[r2SCAN] ordered SrIn3.5Ga0.5 (P-4m2, no. 115): reflectivity (450 nm) = 69 %, reflectivity (550 nm) = 58 %, reflectivity (633 nm) = 58 %, reflectivity (650 nm) = 58 %
[r2SCAN] Pt3Ag5 (C2/m, no. 12): reflectivity (450 nm) = 61 %, reflectivity (550 nm) = 66 %, reflectivity (633 nm) = 67 %, reflectivity (650 nm) = 67 %
[r2SCAN] MgAg2Zn2 (P4/mbm, no. 127): reflectivity (450 nm) = 79 %, reflectivity (550 nm) = 77 %, reflectivity (633 nm) = 76 %, reflectivity (650 nm) = 76 %
[r2SCAN] W6B4C (Pbam, no. 55): reflectivity (450 nm) = 57 %, reflectivity (550 nm) = 60 %, reflectivity (633 nm) = 62 %, reflectivity (650 nm) = 62 %
[r2SCAN] Mg14AlSb (P-6m2): reflectivity (450 nm) = 85 %, reflectivity (550 nm) = 85 %, reflectivity (633 nm) = 85 %, reflectivity (650 nm) = 84 %
[r2SCAN] Y2Pd2In (Immm): reflectivity (450 nm) = 38 %, reflectivity (550 nm) = 50 %, reflectivity (633 nm) = 58 %, reflectivity (650 nm) = 59 %
[r2SCAN] Hf2TiPtN (P4/mmm, no. 123): reflectivity (450 nm) = 48 %, reflectivity (550 nm) = 46 %, reflectivity (633 nm) = 51 %, reflectivity (650 nm) = 52 %
[r2SCAN] Ca5Pd4Pt (P4/mmm): reflectivity (450 nm) = 49 %, reflectivity (550 nm) = 68 %, reflectivity (633 nm) = 75 %, reflectivity (650 nm) = 75 %
[r2SCAN] ZnGa2AlAs4 (I-42m, no. 121): reflectivity (450 nm) = 31 %, reflectivity (550 nm) = 21 %, reflectivity (633 nm) = 15 %, reflectivity (650 nm) = 14 %
[r2SCAN] Ba2AgAl (P21/m, no. 11): reflectivity (450 nm) = 42 %, reflectivity (550 nm) = 50 %, reflectivity (633 nm) = 53 %, reflectivity (650 nm) = 53 %
[r2SCAN] La6IrGa2 (Amm2): reflectivity (450 nm) = 52 %, reflectivity (550 nm) = 58 %, reflectivity (633 nm) = 60 %, reflectivity (650 nm) = 60 %
[r2SCAN+rVV10] CuTeSe2 (Cm, no. 8): reflectivity (450 nm) = 43 %, reflectivity (550 nm) = 43 %, reflectivity (633 nm) = 44 %, reflectivity (650 nm) = 45 %
[r2SCAN] AuZn4Ga (Imma, no. 74): reflectivity (450 nm) = 77 %, reflectivity (550 nm) = 76 %, reflectivity (633 nm) = 75 %, reflectivity (650 nm) = 75 %
[r2SCAN+rVV10] Ba2Pd4Bi3Sb (P-4m2, no. 115): reflectivity (450 nm) = 35 %, reflectivity (550 nm) = 37 %, reflectivity (633 nm) = 54 %, reflectivity (650 nm) = 54 %
[r2SCAN] cubic antiperovskite Ca3AuN: reflectivity (450 nm) = 29 %, reflectivity (550 nm) = 12 %, reflectivity (633 nm) = 21 %, reflectivity (650 nm) = 25 %
[r2SCAN] MnP-type PdGe: reflectivity (450 nm) = 54 %, reflectivity (550 nm) = 56 %, reflectivity (633 nm) = 54 %, reflectivity (650 nm) = 54 %
[r2SCAN] CaMnB4 (Cmmm): reflectivity (450 nm) = 44 %, reflectivity (550 nm) = 50 %, reflectivity (633 nm) = 49 %, reflectivity (650 nm) = 48 %
[r2SCAN] La2MgRh4Sb3 (P-4m2, no. 115): reflectivity (450 nm) = 47 %, reflectivity (550 nm) = 47 %, reflectivity (633 nm) = 46 %, reflectivity (650 nm) = 46 %
[r2SCAN] Pd2InSi (Pmmn, no. 59): reflectivity (450 nm) = 56 %, reflectivity (550 nm) = 55 %, reflectivity (633 nm) = 52 %, reflectivity (650 nm) = 53 %
[r2SCAN] Y5ScRh6 (Cmmm): reflectivity (450 nm) = 30 %, reflectivity (550 nm) = 44 %, reflectivity (633 nm) = 54 %, reflectivity (650 nm) = 57 %
[r2SCAN] Zr2MnZn (P4/mmm, no. 123): reflectivity (450 nm) = 43 %, reflectivity (550 nm) = 51 %, reflectivity (633 nm) = 53 %, reflectivity (650 nm) = 53 %
[r2SCAN] La3Si5 (Cmcm): reflectivity (450 nm) = 47 %, reflectivity (550 nm) = 46 %, reflectivity (633 nm) = 46 %, reflectivity (650 nm) = 46 %
[r2SCAN] Th3Tl5 (Cmcm, no. 63): reflectivity (450 nm) = 55 %, reflectivity (550 nm) = 59 %, reflectivity (633 nm) = 60 %, reflectivity (650 nm) = 59 %
[r2SCAN] Mn2AuS4 (Fd-3m, no. 227): reflectivity (450 nm) = 33 %, reflectivity (550 nm) = 38 %, reflectivity (633 nm) = 32 %, reflectivity (650 nm) = 32 %
[r2SCAN] Mg5Pd4Sn (P4/mmm): reflectivity (450 nm) = 66 %, reflectivity (550 nm) = 73 %, reflectivity (633 nm) = 78 %, reflectivity (650 nm) = 78 %
[r2SCAN] Cr2N (I41/amd, no. 141): reflectivity (450 nm) = 42 %, reflectivity (550 nm) = 45 %, reflectivity (633 nm) = 44 %, reflectivity (650 nm) = 45 %
[r2SCAN] Ni9SiSb2 (P4/mmm, no. 123): reflectivity (450 nm) = 50 %, reflectivity (550 nm) = 61 %, reflectivity (633 nm) = 67 %, reflectivity (650 nm) = 68 %
[r2SCAN] CuAgZn2 (P4/mmm, no. 123): reflectivity (450 nm) = 51 %, reflectivity (550 nm) = 57 %, reflectivity (633 nm) = 90 %, reflectivity (650 nm) = 92 %
[r2SCAN] Sc4GaGeN2 (P-6m2): reflectivity (450 nm) = 47 %, reflectivity (550 nm) = 51 %, reflectivity (633 nm) = 53 %, reflectivity (650 nm) = 53 %
[r2SCAN] LaCu5Ga7 (Imm2, no. 44): reflectivity (450 nm) = 65 %, reflectivity (550 nm) = 70 %, reflectivity (633 nm) = 68 %, reflectivity (650 nm) = 68 %
[r2SCAN] La3Pd4Ge2Si2 (Immm, no. 71): reflectivity (450 nm) = 39 %, reflectivity (550 nm) = 36 %, reflectivity (633 nm) = 44 %, reflectivity (650 nm) = 47 %
[r2SCAN] La6CO2N3 (C2/m, no. 12): reflectivity (450 nm) = 18 %, reflectivity (550 nm) = 19 %, reflectivity (633 nm) = 16 %, reflectivity (650 nm) = 16 %